First-principles data

SiC3H9Cl [P21/m]
functional: r2SCAN+rVV10
E above hull: 10 meV/atom
atomization energy per atom: 3.96 eV/atom
calculated density: 1.20 g cm⁻³

monoclinic K2BaPbF8 [P2/m]
functional: r2SCAN
E above hull: 51 meV/atom
atomization energy per atom: 4.10 eV/atom
calculated density: 4.50 g cm⁻³
DFT+SOC formation energy: -2.943 eV/atom

orthorhombic Ca2NbWN5 [Cmc2_1]
functional: r2SCAN
E above hull: 41 meV/atom
atomization energy per atom: 5.84 eV/atom
calculated density: 5.79 g cm⁻³
DFT+SOC formation energy: -1.112 eV/atom

rhombohedral Sr2BiScO6 [R-3]
functional: r2SCAN
E above hull: 8 meV/atom
atomization energy per atom: 5.36 eV/atom
calculated density: 6.30 g cm⁻³
DFT+SOC formation energy: -2.622 eV/atom

tetragonal Mg30CoNbO32 [P4/mmm]
functional: r2SCAN+U
E above hull: 69 meV/atom
calculated density: 3.83 g cm⁻³

C16H19ClFN [P-1]
functional: r2SCAN+rVV10
E above hull: 161 meV/atom
atomization energy per atom: 4.76 eV/atom
calculated density: 1.33 g cm⁻³

C22H28N2NiO10 [P-1]
functional: r2SCAN+rVV10
E above hull: 139 meV/atom
atomization energy per atom: 4.84 eV/atom
calculated density: 1.62 g cm⁻³

orthorhombic CuNiPt2O6 [Cmmm]
functional: r2SCAN+U
E above hull: 33 meV/atom
calculated density: 9.59 g cm⁻³
DFT+SOC formation energy: -0.826 eV/atom

rhombohedral NaFeO3 [R-3]
functional: r2SCAN+U
E above hull: 78 meV/atom
calculated density: 3.81 g cm⁻³

CeWO5 [C2/c]
functional: r2SCAN
E above hull: 66 meV/atom
atomization energy per atom: 6.58 eV/atom
calculated density: 6.81 g cm⁻³
DFT+SOC formation energy: -2.843 eV/atom

Cs3RbCr2Br9 [P-3m1]
functional: r2SCAN+U+rVV10
E above hull: 59 meV/atom
calculated density: 4.18 g cm⁻³

Li4NpS5 [I4/m]
functional: r2SCAN
E above hull: 70 meV/atom
atomization energy per atom: 3.96 eV/atom
calculated density: 3.89 g cm⁻³
DFT+SOC formation energy: -1.431 eV/atom

tetragonal Ba5Y8Co4O21 [I4/m]
functional: r2SCAN+U
E above hull: 0.0 meV/atom
calculated density: 6.06 g cm⁻³

rhombohedral RbAcS2 [R-3m]
functional: r2SCAN+rVV10
E above hull: 0.0 meV/atom
atomization energy per atom: 4.89 eV/atom
calculated density: 4.81 g cm⁻³
DFT+SOC formation energy: -2.182 eV/atom

tetragonal Ca2Si8PoO20 [I422]
functional: r2SCAN
E above hull: 16 meV/atom
atomization energy per atom: 6.14 eV/atom
calculated density: 3.41 g cm⁻³
DFT+SOC formation energy: -2.873 eV/atom

K5CuAs2 [R-3m]
functional: r2SCAN+rVV10
E above hull: 0.0 meV/atom
atomization energy per atom: 2.32 eV/atom
calculated density: 2.82 g cm⁻³

orthorhombic FeIn2SbO7 [Imma]
functional: r2SCAN+U
E above hull: 84 meV/atom
calculated density: 6.74 g cm⁻³
DFT+SOC formation energy: -1.732 eV/atom

monoclinic silver indium diphosphate [P2_1/c]
functional: r2SCAN
E above hull: 0.0 meV/atom
atomization energy per atom: 4.94 eV/atom
calculated density: 4.62 g cm⁻³
experimental value: density = 4.67 g/cm³ (monoclinic, single crystal, calculated from X-ray cell)

triclinic C12H23PSe [P-1]
functional: r2SCAN+rVV10
E above hull: 48 meV/atom
atomization energy per atom: 4.28 eV/atom
calculated density: 1.53 g cm⁻³

rhombohedral Rb3Sc3HfSe8 [R-3m]
functional: r2SCAN+rVV10
E above hull: 2 meV/atom
atomization energy per atom: 4.72 eV/atom
calculated density: 4.69 g cm⁻³
DFT+SOC formation energy: -1.820 eV/atom

orthorhombic CsCaCuF6 [Imma]
functional: r2SCAN
E above hull: 5 meV/atom
atomization energy per atom: 4.20 eV/atom
calculated density: 3.93 g cm⁻³

PbInPuCl6 [P-31c]
functional: r2SCAN+rVV10
E above hull: 80 meV/atom
atomization energy per atom: 3.68 eV/atom
calculated density: 4.38 g cm⁻³
DFT+SOC formation energy: -1.703 eV/atom

Fe-langasite Sr3Fe3SbSi2O14
functional: r2SCAN+U
E above hull: 0.0 meV/atom
calculated density: 4.45 g cm⁻³
DFT+SOC formation energy: -2.596 eV/atom

trigonal CsNaMnCl6 [P312]
functional: r2SCAN+U+rVV10
E above hull: 85 meV/atom
calculated density: 2.47 g cm⁻³

K2PaPo3 [C2/m]
functional: r2SCAN+rVV10
E above hull: 0.0 meV/atom
atomization energy per atom: 3.68 eV/atom
calculated density: 6.44 g cm⁻³
DFT+SOC formation energy: -0.927 eV/atom

wurtzite aluminum antimonide
functional: r2SCAN+rVV10
E above hull: 8 meV/atom
atomization energy per atom: 3.50 eV/atom
calculated density: 4.23 g cm⁻³
DFT+SOC formation energy: -0.228 eV/atom
experimental value: AlSb (ZnS type, F-43m): cohesive energy = 160 kcal/mol (atomization enthalpy at 298 K, thermochemical cycle); AlSb (cubic, F-43m): formation enthalpy = -50.2 kJ/mol (298 K); AlSb (zincblende, F-43m): density = 4.25 g/cm³

Rb3KU2Se6 [C2/m]
functional: r2SCAN+rVV10
E above hull: 15 meV/atom
atomization energy per atom: 4.20 eV/atom
calculated density: 5.27 g cm⁻³
DFT+SOC formation energy: -1.564 eV/atom

orthorhombic Sr2Pb2YCu3O8 [Pmna]
functional: r2SCAN+U
E above hull: 8 meV/atom
calculated density: 7.19 g cm⁻³
DFT+SOC formation energy: -1.963 eV/atom

La3GdN4 [P1]
functional: r2SCAN
E above hull: 23 meV/atom
atomization energy per atom: 5.94 eV/atom
calculated density: 7.30 g cm⁻³

tetragonal rubidium strontium fluoride [P4/mbm]
functional: r2SCAN
E above hull: 51 meV/atom
atomization energy per atom: 4.68 eV/atom
calculated density: 3.78 g cm⁻³

CsMnMo2O8 [C2/m]
functional: r2SCAN+U
E above hull: 4 meV/atom
calculated density: 3.68 g cm⁻³

RbCeGaSe4 [P21/m]
functional: r2SCAN+rVV10
E above hull: 74 meV/atom
atomization energy per atom: 4.12 eV/atom
calculated density: 5.04 g cm⁻³